{"formula": "Ti2PdPtGe2 (titanium palladium platinum germanide)", "sg": "Pm, No. 6", "xc": "r²SCAN", "closest Pd–Ge contact distance [Å]": 2.55, "closest Ti–Pd contact distance [Å]": 2.56, "closest Pt–Ge contact distance [Å]": 2.57}
{"formula": "Cu6TaVTe8 (copper tantalum vanadium telluride)", "sg": "P-4m2, No. 115", "case": "neutral Te-on-Cu antisite defect (Te_{Cu}) (site 1 of 3), 32-atom cell, from the pure elements", "xc": "r²SCAN", "remark": "doubtful: it includes the strain energy of another functional's geometry", "formation energy [eV]": 3.18}
{"formula": "CFe6N2", "sg": "C2/m, No. 12", "xc": "HSE06", "calculated electronic band gap [eV]": 0.00}
{"formula": "Hf3Ga intermetallic", "sg": "Pm-3m, No. 221", "xc": "r²SCAN", "wavelength of the dip in R(λ) [nm]": 670, "dip reflectance [%]": 58}
{"formula": "MnSnO4", "sg": "Cmmm", "case": "at 300 K", "xc": "r²SCAN+U", "lattice thermal conductivity κL [W/m·K]": 40, "isotopically pure lattice thermal conductivity [W/m·K]": 41, "lattice thermal conductivity including grain-boundary scattering (100 nm grains) [W/m·K]": 22, "lattice thermal diffusivity αL [mm²/s]": 14, "CV [MJ/(m³ K)]": 2.79, "specific-heat-weighted anharmonic phonon linewidth in percent of frequency": 0.77}
{"formula": "glassy 63.9In2O3·36.1GeO2", "xc": "r²SCAN", "remark": "a learned potential made the glass", "static k value": 14.136}
{"formula": "Rb2FeO4", "sg": "Pnma", "xc": "HSE06", "maximum magnitude of the atomic-sphere moment μ(Fe) [μ_B]": 1.46}
{"formula": "NaTlPdF6", "sg": "P42nm", "xc": "r²SCAN", "absolute value of the spin moment μS at the Pd site (SOC included) [μ_B]": 1.41}
{"formula": "Ti2MoRh intermetallic", "sg": "P4/mmm, No. 123", "xc": "r²SCAN", "formation energy per atom [eV per atom]": -0.54}
{"formula": "Cu8Au2Ge", "sg": "C2/m", "xc": "r²SCAN", "reflectance at 450 nm [%]": 60, "reflectance at 550 nm [%]": 67, "reflectance at 633 nm [%]": 70, "reflectance at 650 nm [%]": 71}
{"formula": "chalcopyrite BeGeP2", "case": "electrons in the conduction band", "xc": "r²SCAN with spin–orbit coupling", "remark": "The undoped crystal's own electrons and holes change the coefficient by 10 μV/K or more up to 10¹⁸ per cm³ at 900 K, and the second set's often at heavier doping and lower temperature too. Those values hang on the gap, and on giving electrons and holes the same relaxation time. r2SCAN usually makes a gap too narrow. HSE06 gives these bands a gap of 1.58 eV", "peak thermoelectric power factor per relaxation time at 300 K for a thermopower magnitude of 100 μV/K or more [×10¹⁰ W/(m K² s)]": 5.2, "peak thermoelectric power factor per relaxation time at 600 K for a thermopower magnitude of 100 μV/K or more [×10¹⁰ W/(m K² s)]": 22}
{"formula": "ScNi2Al intermetallic", "sg": "Fm-3m, No. 225", "case": "(2 2 1) facet, no spin", "xc": "r²SCAN", "work function φ [eV]": 3.60}
{"formula": "TmFe4Ge2 (thulium iron germanide)", "sg": "P42/mnm, No. 136", "xc": "r²SCAN", "ωp [eV]": 3.36, "vF,rms [×10⁵ m/s]": 3.64, "ρλ [×10⁻¹⁶ Ω m²]": 18.9, "minimum plasma frequency [eV]": 3.11, "maximum plasma energy ħω_p [eV]": 3.81, "ρλ along the most favorable axis [×10⁻¹⁶ Ω m²]": 16.1}
{"formula": "PtCu3 intermetallic", "sg": "C2/m, No. 12", "case": "on the lattice of PtAu3", "xc": "r²SCAN", "density of electronic states g(E) within roughly 0.2 eV on either side of the Fermi level [states/eV per atom]": 0.412, "avg. Fermi velocity vF [10⁵ m/s]": 6.355}
{"formula": "Ni2Si(P2O7)2", "sg": "C2/c", "xc": "r²SCAN+U", "E above hull [meV/atom]": 1, "ρ_calc [g/cc]": 3.32}
{"formula": "orthorhombic Ni2Ge(001)/monoclinic ZnWO4(110) interface", "xc": "r²SCAN+rVV10 with HSE06 band edges", "remark": "this method failed a lab check: a barrier's change between two metals on one substrate", "electron injection barrier [eV]": 1.09, "hole injection barrier [eV]": 3.25}
{"formula": "Ag2FeSbO6", "sg": "P21/c", "xc": "r²SCAN+U", "effective mass of electrons [m0]": 5.50}
{"formula": "SrZnO2 (strontium zinc oxide)", "sg": "Pnma, No. 62", "xc": "r²SCAN+rVV10", "ρ_calc [g/cc]": 5.65, "formation energy ΔEcp relative to the most competing phases [meV/atom]": -14, "E_coh [eV per atom]": 4.69}
{"formula": "SSe7Zn8", "sg": "F-43m, No. 216", "case": "hole self-trapping", "xc": "r²SCAN", "remark": "no self-trapped carrier was found", "trapping energy E_trap [eV]": 0.00}
{"formula": "Ti4ZnAlC2 (titanium zinc aluminum carbide)", "sg": "P-6m2, No. 187", "xc": "r²SCAN", "reflectance at 450 nm [%]": 46, "reflectance at 550 nm [%]": 41, "reflectance at 633 nm [%]": 41, "reflectance at 650 nm [%]": 41}
{"formula": "Ta3Mo2B2 (tantalum molybdenum boride)", "sg": "Cmmm, No. 65", "xc": "r²SCAN", "ρ_calc [g/cc]": 13.32, "formation energy ΔEcp relative to the most competing phases [meV/atom]": 34, "E_coh [eV per atom]": 7.36, "total density of states (TDOS) at EF [per eV per atom]": 0.36}
{"formula": "TlCuSe4 (thallium copper selenide)", "sg": "Pna21, No. 33", "xc": "r²SCAN+rVV10", "volume [A^3/atom]": 25.4}
{"formula": "MoAs", "sg": "Cmcm", "case": "on the lattice of NbAs", "xc": "r²SCAN", "mean nearest-neighbor separation [Å]": 2.596, "avg. 1NN shell distance (Mo site) [Å]": 2.678}
{"formula": "BaCaTi2N4 (barium calcium titanium nitride)", "sg": "P4mm, No. 99", "xc": "HSE06", "calculated direct band gap [eV]": 1.95, "calculated band-gap energy (incl. SOC) [eV]": 1.75}
{"formula": "rock salt CNb", "sg": "Fm-3m, No. 225", "xc": "PET-MAD (a learned potential that was trained on r²SCAN), at its own relaxed structure and not DFT's", "formation energy per atom [eV per atom]": -0.64, "measured": "formation enthalpy = -33.2 kcal/mol (298 K)"}
{"formula": "NbAs (niobium arsenide)", "sg": "I41md, No. 109", "case": "+1.2% biaxial strain in the (100) plane", "xc": "PET-MAD-S 1.6 (machine-learned potential)", "min. optical phonon freq. at Γ (imag. as negative) [1/cm]": 141.0}
{"formula": "C3N6Y2", "sg": "R-3c, No. 167", "xc": "HSE06", "calculated direct band gap [eV]": 5.33}
{"formula": "CuSc5Se8", "sg": "F-43m", "case": "at 300 K", "xc": "r²SCAN", "wavenumber below which vibrational modes carry 50% of the heat current [1/cm]": 34, "wavenumber below which vibrational modes carry 90% of the heat current [1/cm]": 93}
{"formula": "Ti2Ir5Si", "sg": "Pbam", "xc": "r²SCAN", "CIELAB lightness": 80, "CIE a*": 1, "CIELAB b*": -3, "C* (CIELAB color)": 3}
{"formula": "Au4InGe (gold indium germanide)", "sg": "C2/m, No. 12", "xc": "r²SCAN", "calculated electronic band gap [eV]": 0.00}
{"formula": "Pm3Pd20P7 (promethium palladium phosphide)", "sg": "Fm-3m, No. 225", "xc": "r²SCAN", "ρ_calc [g/cc]": 9.70, "formation energy ΔEcp relative to the most competing phases [meV/atom]": 160, "total density of states (TDOS) at EF [per eV per atom]": 0.36}
{"formula": "Y2ScN3 (yttrium scandium nitride)", "sg": "P-3m1, No. 164", "xc": "r²SCAN", "dimensionless Fröhlich coupling strength for electrons": 0.619, "polaronic binding energy of a conduction electron [meV]": 44, "electron polaron effective mass [m0]": 0.26, "hole Fröhlich parameter αh": 0.870, "binding energy of the hole polaron [meV]": 63, "effective mass of the hole polaron [m0]": 0.58}